Calculated properties

r2SCAN+rVV10 predicts that BrHRa (P4/nmm) has a mean electron effective mass of 0.50 m_e.

r2SCAN+D3(BJ) predicts that BrI3In4O4 (Cm) has a mean electron effective mass of 0.22 m_e.

DFT (r2SCAN) gives AgPuS4Sc (Imma) a mean electron effective mass of 31.00 m_e.

r2SCAN+rVV10 gives Ba2SnS4 (P21/m) a mean electron effective mass of 0.61 m_e.

r2SCAN+U gives NiTiO3 (P1) a mean electron effective mass of 11.00 m_e.

DFT (r2SCAN) predicts that Se5Th2 (Pbcn) has a mean electron effective mass of 0.23 m_e.

DFT (r2SCAN) gives dolomite-type B2BaO6Ti a mean electron effective mass of 2.70 m_e.

DFT-LDA predicts that vacancy-ordered double perovskite Br6Rb2Se (uniaxially strained by +2.4% along [111], zero transverse strain) (remark: doubtful) has a mean electron effective mass of 0.45 m_e.

r2SCAN+rVV10 gives C12H15Cl2O4P (P2_1) a mean electron effective mass of 11.00 m_e.

AK13 gives As6B7N (I-4m2) a mean electron effective mass of 0.40 m_e.

HISS predicts that Bi2O4Pb (C2/m) (remark: doubtful) has a mean electron effective mass of 0.60 m_e.

DFT (r2SCAN) predicts that SnGeO4 (Cmmm) has a mean electron effective mass of 0.23 m_e.

DFT (r2SCAN) gives CrS3Y (Pnma) a mean electron effective mass of 0.55 m_e.

DFT (r2SCAN) predicts that Ca6O8Ru (Fm-3m) has a mean electron effective mass of 29.00 m_e.

GLLB-SC predicts that F3Ga2 (C2/m) has a mean electron effective mass of 0.68 m_e.

DFT (PBEsol) predicts that CdHgTe5Zn3 (R3m) has a mean electron effective mass of 0.04 m_e.

DFT (PBEsol) predicts that Ag2S2Se2SiZn (Pc) has a mean electron effective mass of 0.14 m_e.

DFT (PBEsol) predicts that GeS4Si (I-4) (biaxially strained by -3% in the (100) plane, cell otherwise fixed) has a mean electron effective mass of 0.65 m_e.

r2SCAN+rVV10 predicts that As2BaMgSr (Cmc2_1) has a mean electron effective mass of 0.49 m_e.

hybrid DFT (HSE06) predicts that anti-K2NiF4-type Bi2Ca4O has a mean electron effective mass of 0.24 m_e.

DFT (r2SCAN) gives CaNpO6Pd (P-31c) a mean electron effective mass of 5.50 m_e.

DFT (PBEsol) predicts that O6Pb2SnZr (Pm) has a mean electron effective mass of 0.45 m_e.

DFT (r2SCAN) predicts that Na2ZnV2O7 (P-421m) has a mean electron effective mass of 17.00 m_e.

r2SCAN+rVV10 gives C6H8Cl2CuN2 (C2/m) a mean electron effective mass of 27.00 m_e.